Crystal, Symmetry, Method, Remark, Result
Ti3MoN5, Cm, r2SCAN meta-GGA, -, unit-cell volume (54 atoms) 554.6 Å³
NiTeO4, No. 74, r2SCAN meta-GGA, not the ground state, unit-cell volume 311.9 Å³; number of atoms in the cell 24
CsPrCdS3, Cmcm, r²SCAN+rVV10, -, unit-cell volume (Z = 4) 719.0 Å³
NaAgZnSnS4, No. 82, BLYP, -, unit-cell volume 421.8 Å³; number of formula units Z 2; volume per atom 26.36 Å³
Sn5CdTe5Se, Cm, DFT (PBEsol), -, unit-cell volume 706.6 Å³; number of formula units Z 2; volume per atom 29.44 Å³
AuIn8As7S32, No. 1, r²SCAN+rVV10, -, unit-cell volume (48 atoms) 1214 Å³
TlCuTe, No. 129, r²SCAN+rVV10, -, unit-cell volume (6 atoms) 155.8 Å³
KNa2AsS4, I-42m, PET-MAD-S 1.6 (machine-learned potential), -, unit-cell volume (16 atoms) 414.9 Å³; volume per atom 25.93 Å³
Ag2FCl, No. 123, PET-MAD-S 1.6 (machine-learned potential), -, unit-cell volume 72.89 Å³; number of atoms in the cell 4
luzonite-type In3GaAs4, No. 215, DFT (PBEsol), -, unit-cell volume 214.3 Å³; number of atoms in the cell 8; volume per atom 26.79 Å³
Pb4Sn2S2Te3Se, C2, r2SCAN meta-GGA, -, unit-cell volume 739.1 Å³; number of atoms in the cell 24
AsAlNSb, No. 156, DFT (PBEsol), -, unit-cell volume 81.23 Å³; number of formula units Z 1
Cs2Li3Br5, No. 12, HSE06 hybrid DFT, -, unit-cell volume 638.7 Å³; number of formula units Z 2
SmPt2Zn2, No. 123, DFT (PBEsol), -, unit-cell volume (Z = 1) 93.37 Å³
PdNi6Co3Sn2, No. 164, r2SCAN meta-GGA, -, unit-cell volume (12 atoms) 151.9 Å³
V3MoGe8, No. 71, r2SCAN meta-GGA, -, unit-cell volume 350.9 Å³; number of atoms in the cell 24; volume per atom 14.62 Å³